[r2SCAN meta-GGA] Li2CaGeO4 (I-42m): maximum e33 over all directions = 1.08 C/m2, piezoelectric coefficient d33 maximized over crystal orientation = 11.4 pC/N, highest piezoelectric d constant for shear deformation = 39.9 pC/N, hydrostatic charge coefficient dh (absolute value) = 0.0 pC/N, piezoelectric voltage constant g33 maximized over crystal orientation = 109 mV m/N, maximum k_t² = 7.8 %
[r2SCAN+U and HSE06] NiMn2SnO6 (P1): maximum e33 over all directions = 0.39 C/m2, piezoelectric coefficient d33 maximized over crystal orientation = 3.1 pC/N, highest piezoelectric d constant for shear deformation = 5.8 pC/N, hydrostatic charge coefficient dh (absolute value) = 1.1 pC/N, piezoelectric voltage constant g33 maximized over crystal orientation = 30.0 mV m/N, maximum k_t² = 0.5 %